Calculated properties

crystal, space group, system, functional, result
GaS5Y5, C2/m, -, r²SCAN, "lightness in the CIE L*a*b* color space 54; CIELAB a* 3; CIELAB b* (+ yellow, − blue) -2; C* (CIELAB color) 4"
CGaV3, Cmcm, -, "r2SCAN+DMFT at 600 K with a fixed double counting, paramagnetic", paramagnetic DMFT band gap 0.0 eV; DMFT mass enhancement 1.24; coefficient of the T-linear electronic heat capacity per formula unit in DMFT 7.1 mJ/(mol K²); instantaneous local moment from dynamical mean-field theory 1.8 μ_B; DMFT local moment m_loc on long timescales 0.12 μ_B
La2LiNi4Si3, P-4m2, -, r²SCAN, per-atom electron population of the occupied La(5d) states 2.4; normalized first moment of the occupied La 5d projected density of states about EF -2.66 eV; per-atom electron population of the occupied La(4f) states 0.2; normalized first moment of the occupied La 4f projected density of states about EF -1.80 eV; per-atom electron population of the occupied Ni(3d) states 8.9; normalized first moment of the occupied Ni 3d projected density of states about EF -1.98 eV
MgNa2Se6Sn2, C2/m, -, r2SCAN+rVV10, E above hull 4 meV/atom; cohesive energy Ec 3.38 eV per atom; density 4.71 g/cm³; formation enthalpy with spin-orbit coupling -0.906 eV per atom
Li3MnO6Ru, C2, -, HSE06, maximum absolute local magnetic moment on Mn (atomic-sphere integration) 2.65 μ_B; maximum absolute local magnetic moment on Ru (atomic-sphere integration) 1.65 μ_B; maximum absolute local magnetic moment on O (atomic-sphere integration) 0.14 μ_B
MgYZn4, P6/mmm, -, MACE-MPA-0 (machine-learned potential), wavenumber of the lowest-lying optical phonon at the Brillouin zone centre (negative if imaginary) 68.39 cm^-1
BaRh2P2, I4/mmm, -, r²SCAN, room-temperature resistivity 36.0 uOhm cm
La4SeSnTe2, P2/m, -, r2SCAN+rVV10, La 5d projected DOS at the Fermi level (states/eV per La atom) 0.65; La 4f projected DOS at the Fermi level (states/eV per La atom) 0.12; Sn 5s projected DOS at the Fermi level (states/eV per Sn atom) 0.003; Sn 5p projected DOS at the Fermi level (states/eV per Sn atom) 0.15; Te 5s projected DOS at the Fermi level (states/eV per Te atom) 0.003; Te 5p projected DOS at the Fermi level (states/eV per Te atom) 0.070
Zr3Ti2Zn, P4/mmm, -, LDA, DOS within ~0.2 eV of EF 1.183 states/eV per atom
Pd3CdPbS2, R-3m, -, r²SCAN, V/N 19.8 Å³/atom
BaPdZn11, C2/m, -, r²SCAN, "ε″ (interband, 0.5 eV) 114; ε″ (interband, 0.75 eV) 63; ε″ (interband, 1 eV) 45; ε″ (interband, 1.25 eV) 38; ε″ (interband, 1.5 eV) 31; ε″ (interband, 2 eV) 25"
MgAg2ZrSe4, I-4, +2.4% biaxial strain in the (001) plane, CHGNet 0.3.0+D3(BJ) (machine-learned potential), V/N 27.2 Å³/atom